Pt3ScLa2Ge4 [P-4m2]
functional: r²SCAN
Vzz at the La nucleus: 5.91 ×10²¹ V/m²
EFG asymmetry parameter η at the La site: 0.42
unsigned quadrupole coupling constant (QCC) of La: 29.4 MHz
highest nuclear quadrupole resonance frequency of lanthanum: 6.19 MHz
Vzz at the Sc nucleus: 0.06 ×10²¹ V/m²
EFG asymmetry parameter η at the Sc site: 0.00

GdVO3 [Pnma]
functional: r2SCAN+U
Vzz at the Gd nucleus: -13.9 ×10²¹ V/m²
EFG asymmetry parameter η at the Gd site: 0.03
unsigned quadrupole coupling constant (QCC) of Gd: 426 MHz
highest nuclear quadrupole resonance frequency of gadolinium: 213 MHz
Vzz at the V nucleus: -6.29 ×10²¹ V/m²
EFG asymmetry parameter η at the V site: 0.24

ZrCe2Ca3N6 [C2/m]
functional: r²SCAN
Vzz at the Ce nucleus: 15.6 ×10²¹ V/m²
EFG asymmetry parameter η at the Ce site: 0.04
Vzz at the Zr nucleus: 2.47 ×10²¹ V/m²
EFG asymmetry parameter η at the Zr site: 0.15
unsigned quadrupole coupling constant (QCC) of Zr: 10.5 MHz
highest nuclear quadrupole resonance frequency of zirconium: 3.14 MHz

Sr3Ca2Bi4 [P21/c]
functional: r2SCAN+rVV10
Vzz at the Ca nucleus: -1.72 ×10²¹ V/m²
EFG asymmetry parameter η at the Ca site: 0.58
unsigned quadrupole coupling constant (QCC) of Ca: 1.70 MHz
highest nuclear quadrupole resonance frequency of calcium: 0.351 MHz

LaRhAs [P63/mmc]
functional: r²SCAN
Vzz at the As nucleus: -4.87 ×10²¹ V/m²
EFG asymmetry parameter η at the As site: 0.00
unsigned quadrupole coupling constant (QCC) of As: 36.6 MHz
highest nuclear quadrupole resonance frequency of arsenic: 18.3 MHz

Sc4NiIr3 [I4/mmm]
functional: r²SCAN
Vzz at the Sc nucleus: 1.01 ×10²¹ V/m²
EFG asymmetry parameter η at the Sc site: 0.12
unsigned quadrupole coupling constant (QCC) of Sc: 5.37 MHz
highest nuclear quadrupole resonance frequency of scandium: 1.15 MHz

CoSc2 [I4/mcm]
functional: r²SCAN
Vzz at the Sc nucleus: -4.22 ×10²¹ V/m²
EFG asymmetry parameter η at the Sc site: 0.86
unsigned quadrupole coupling constant (QCC) of Sc: 22.4 MHz
highest nuclear quadrupole resonance frequency of scandium: 4.43 MHz
Vzz at the Co nucleus: -5.40 ×10²¹ V/m²
EFG asymmetry parameter η at the Co site: 0.00

In6Y5Ca [Immm]
functional: r²SCAN
Vzz at the Ca nucleus: -0.43 ×10²¹ V/m²
EFG asymmetry parameter η at the Ca site: 0.70
unsigned quadrupole coupling constant (QCC) of Ca: 0.429 MHz
highest nuclear quadrupole resonance frequency of calcium: 0.087 MHz

HfPt7Ge2 [I4/mmm]
functional: r²SCAN
Vzz at the Hf nucleus: -3.65 ×10²¹ V/m²
EFG asymmetry parameter η at the Hf site: 0.00
unsigned quadrupole coupling constant (QCC) of Hf: 298 MHz
highest nuclear quadrupole resonance frequency of hafnium: 63.8 MHz
EFG asymmetry parameter η at the Ge site: 0.00

C2H8I2N4S2 [C2/c]
functional: r2SCAN+rVV10
Vzz at the C nucleus: 2.84 ×10²¹ V/m²
EFG asymmetry parameter η at the C site: 0.14
Vzz at the S nucleus: 18.4 ×10²¹ V/m²
EFG asymmetry parameter η at the S site: 0.88
unsigned quadrupole coupling constant (QCC) of S: 30.9 MHz
highest nuclear quadrupole resonance frequency of sulfur: 17.3 MHz

Cr4MoW [F-43m]
functional: r²SCAN
Vzz at the W nucleus: 0.00 ×10²¹ V/m²
Vzz at the Mo nucleus: 0.00 ×10²¹ V/m²
Vzz at the Cr nucleus: -1.96 ×10²¹ V/m²
EFG asymmetry parameter η at the Cr site: 0.00
unsigned quadrupole coupling constant (QCC) of Cr: 7.09 MHz
highest nuclear quadrupole resonance frequency of chromium: 3.55 MHz

GaRh2Th [P63/mmc]
functional: r²SCAN
Vzz at the Th nucleus: -21.8 ×10²¹ V/m²
EFG asymmetry parameter η at the Th site: 0.00
unsigned quadrupole coupling constant (QCC) of Th: 1638 MHz
highest nuclear quadrupole resonance frequency of thorium: 491 MHz
Vzz at the Rh nucleus: 2.39 ×10²¹ V/m²
EFG asymmetry parameter η at the Rh site: 0.00

Am3Al4LaO12 [C2]
functional: r²SCAN
Vzz at the La nucleus: 6.82 ×10²¹ V/m²
EFG asymmetry parameter η at the La site: 0.73
unsigned quadrupole coupling constant (QCC) of La: 34.0 MHz
highest nuclear quadrupole resonance frequency of lanthanum: 6.87 MHz

Ru2Sr2As2N [C2/m]
functional: r²SCAN
Vzz at the N nucleus: -1.73 ×10²¹ V/m²
EFG asymmetry parameter η at the N site: 0.63
unsigned quadrupole coupling constant (QCC) of N: 0.857 MHz
highest nuclear quadrupole resonance frequency of nitrogen: 0.778 MHz

Ti6GaGe [P-6m2]
functional: r²SCAN
Vzz at the Ga nucleus: -1.57 ×10²¹ V/m²
EFG asymmetry parameter η at the Ga site: 0.00
unsigned quadrupole coupling constant (QCC) of Ga: 6.49 MHz
highest nuclear quadrupole resonance frequency of gallium: 3.25 MHz
Vzz at the Ge nucleus: -1.94 ×10²¹ V/m²
EFG asymmetry parameter η at the Ge site: 0.00

Au6AgSr2Si [C2/m]
functional: r²SCAN
Vzz at the Si nucleus: 1.50 ×10²¹ V/m²